Calculated properties

Q: What does r²SCAN give for BaNb$_{2}$WSe$_{6}$ [P-6]?
A: The total magnetic moment is 0.00 μB/formula unit.

Task: estimate the B3LYP result for Fe2SiO4 [Pnma] (remark: in its own antiferromagnetic order).
Answer: magnetic moment 0.00 μB/formula unit

Q: What does r2SCAN+rVV10 give for ReOCl$_{4}$ [P2$_{1}$/c]?
A: The net moment is 0.00 μB per formula unit.

Q: What does r²SCAN give for KNbTeO$_{6}$ [P312]?
A: The total magnetic moment is 0.00 μB/formula unit.

Task: estimate the r²SCAN result for Pb2Th3O8 [I4/mmm].
Answer: magnetic moment 0.00 μB/formula unit

Task: estimate the HISS result for Co$_{2}$Pd$_{2}$Cu [I4mm] (remark: another spin order may be lower).
Answer: net moment 4.23 μB per formula unit

Task: estimate the r²SCAN result for Sr$_{7}$Ge$_{2}$S$_{6}$ [Fmm2].
Answer: magnetic moment per formula unit 0.00 μB

Q: What does PBEsol+U give for CdMn2ZrO6 [R3] (remark: another spin order may be lower)?
A: The net moment is 8.0 μB per formula unit.

Q: What does PBEsol give for Ti$_{2}$Ag$_{5}$Au [Cmmm] (remark: another spin order may be lower)?
A: The magnetic moment is 0.92 μB per formula unit.

Q: What does r2SCAN+rVV10 give for MoMn$_{3}$As$_{3}$ [P-1] (remark: the magnetic order is undecided)?
A: The total spin moment per formula unit is 0.00 μB.

Task: estimate the r²SCAN result for ScCr$_{2}$B$_{6}$ [Immm].
Answer: net magnetic moment 0.00 μB/formula unit

Task: estimate the PBEsol result for Hf$_{15}$IrGe$_{16}$ [Cm].
Answer: magnetic moment 0.00 μB/formula unit

Q: What does r²SCAN give for Ca$_{2}$V$_{3}$O$_{8}$ [C2/m]?
A: The net moment is 3.00 μB/formula unit.

Q: What does HSE06 give for MgMnC$_{2}$O$_{6}$ [R-3] (remark: other calculations of this phase find no net moment)?
A: The total spin moment per formula unit is 5.0 μB.

Task: estimate the r²SCAN result for KBa$_{8}$Pt$_{4}$ [C2/m] (remark: the magnetic order is undecided).
Answer: net magnetic moment 0.43 μB/formula unit

Q: What does r2SCAN+U give for CaV3O8 [P21/m] (remark: the magnetic order is undecided)?
A: The net moment is 1.00 μB/formula unit.

Task: estimate the r2SCAN+U+rVV10 result for Tl$_{2}$TiF$_{6}$ [P-3m1].
Answer: total magnetic moment per formula unit 0.00 μB

Q: What does r²SCAN give for CsCl-type PtAl?
A: The total magnetic moment is 0.00 μB/formula unit.

Q: What does WC give for MnPt$_{2}$Sb [Fm-3m] (remark: another spin order may be lower)?
A: The net magnetic moment per formula unit is 4.26 μB.

Task: estimate the r²SCAN result for Y$_{5}$RhSn$_{4}$ [Cmcm].
Answer: net magnetic moment 0.00 μB/formula unit

Q: What does r²SCAN give for CoPtCu [I4mm] (remark: another spin order may be lower)?
A: The total magnetic moment is 2.27 μB/formula unit.

Q: What does BEEF-vdW give for Fe$_{2}$GaGe [Fm-3m]?
A: The magnetic moment is 0.07 μB per formula unit.

Q: What does r2SCAN+U give for Sr$_{2}$MnTcO$_{6}$ [P4/mmm]?
A: The net moment is 0.00 μB per formula unit.

Task: estimate the r²SCAN result for Hf$_{2}$Cr$_{3}$CN$_{4}$ [R-3m] (remark: another spin order may be lower).
Answer: total magnetic moment 8.61 μB per formula unit